Calculated properties

* IrTa [P4/mmm, tetragonal]: r²SCAN+SOC unit-cell volume (2 atoms) 31.65 Å³
* AlCuRh2 [P4mm, tetragonal]: r²SCAN conventional cell volume 52.31 Å³, number of formula units Z 1